First-principles data

* ordered Cd₀.₈Hg₀.₂Te (R3m, No. 160): PET-OMat-S (machine-learned potential) conventional cell volume (hexagonal axes, 30 atoms) 1095 Å³, volume per atom 36.50 Å³
* Ag₄CuSi (P4/mmm, No. 123): PBEsol unit cell volume 104.6 Å³, number of formula units Z 1
* IrBS₃ (P3̄1m, No. 162): r²SCAN unit-cell volume (10 atoms) 165.6 Å³, volume per atom 16.56 Å³
* Sr2TiMnO6 (Fm-3m): PBEsol (remark: not the ground state) unit cell volume 450.4 Å³, number of atoms in the cell 40
* ZrSnSe₂S₂ (P4̄, No. 81): rSCAN cell volume V 376.5 Å³, number of atoms in the cell 12, volume per atom 31.37 Å³
* Rb4K3LiBr8 (R-3m): r2SCAN+rVV10 volume of the unit cell (hexagonal axes) 1711 Å³, number of formula units Z 3, volume per atom 35.64 Å³
* TiWSi₄ (F222, No. 22): PBE volume of the unit cell (24 atoms) 333.1 Å³
* Rh₂Co₅ (R3̄m, No. 166): r²SCAN volume of the unit cell (hexagonal axes, 21 atoms) 250.9 Å³
* C₈H₈FNO₂ (P2₁/c, No. 14): r2SCAN+rVV10 cell volume V 725.6 Å³, number of atoms in the cell 80
* W₈Pt (I4/mmm, No. 139): EAM (force field) conventional cell volume 287.6 Å³, number of atoms in the cell 18
* Ga23Sn6IrO48 (Cm): r2SCANh volume of the conventional unit cell (Z = 2) 1792 Å³, volume per atom 11.49 Å³
* In₃Ag₅O₄ (C2/m, No. 12): r²SCAN (remark: doubtful: it relaxed to a cell whose proportions differ from the given one's by over 8%) cell volume (Z = 2) 460.3 Å³, volume per atom 19.18 Å³
* MgZn(CN2)2 (C2/m): HSE06 conventional cell volume 173.4 Å³, number of formula units Z 2
* KNa2BP2 (I4/mmm): r²SCAN cell volume V 308.5 Å³, number of formula units Z 2
* Ca₂RhSi₃ (P6/mmm, No. 191): r²SCAN unit cell volume (12 atoms) 246.2 Å³
* K₂Ag₂ZrTe₄ (C222, No. 21): HSE06 unit cell volume (18 atoms) 623.5 Å³
* Bi2WO6 (Pca21): r2SCAN+rVV10 volume of the unit cell (36 atoms) 483.1 Å³
* La₄Ag₂CdGa (R3̄m, No. 166): BEEF-vdW unit cell volume (hexagonal axes, Z = 3) 696.6 Å³
* Nb (Fm3̄m, No. 225): ADP (force field) unit-cell volume 69.18 Å³, number of atoms in the cell 4, volume per atom 17.30 Å³
* Cs₃Na(O₂)₄ (I4̄2m, No. 121): r²SCAN cell volume 513.6 Å³, number of formula units Z 2
* Ti₂CN (Pmm2, No. 25): PET-OMat-S (machine-learned potential) unit cell volume (Z = 1) 41.11 Å³
* Ta3N2 (P63/mcm): r²SCAN cell volume (40 atoms) 492.0 Å³
* Cd₃STe₂ (Cm, No. 8): PET-OMat-S (machine-learned potential) unit cell volume 784.8 Å³, number of formula units Z 4, volume per atom 32.70 Å³
* zircon-type ScVO₄: PET-MAD-S 1.6 (machine-learned potential) cell volume V 282.2 Å³, number of formula units Z 4